Computed values

DFT (PBEsol) predicts that Hf3N (space group P6322) has a unit cell volume of 136.0 Å³ and a number of formula units Z of 2.
PET-OMat-S (machine-learned potential) gives tungsten dinitride (space group P63/mmc) a unit cell volume (Z = 2) of 58.31 Å³.
r2SCAN+D4 predicts that Y2NF2 (space group P-3m1) has a unit cell volume of 69.55 Å³, a number of formula units Z of 1 and a volume per atom of 13.91 Å³.
r2SCAN+SOC gives TiZn3 (space group P4/mmm) a unit cell volume (4 atoms) of 58.04 Å³.
DFT (PBEsol) predicts that trigonal Te (space group P3121) has a unit cell volume (3 atoms) of 95.40 Å³.
DFT (PBEsol) predicts that Co2Ni3Pt5Cu6 (space group P1) has a unit cell volume (Z = 1) of 197.7 Å³.
vdW-DF3-opt2 gives ordered Mg0.5Cd0.5Te (space group P-4m2) a unit cell volume of 137.3 Å³, a number of atoms in the cell of 4 and a volume per atom of 34.33 Å³.
SevenNet-0 (machine-learned potential) gives SrCo2Ga2 (space group I4/mmm) a unit cell volume of 179.9 Å³, a number of atoms in the cell of 10 and a volume per atom of 17.99 Å³.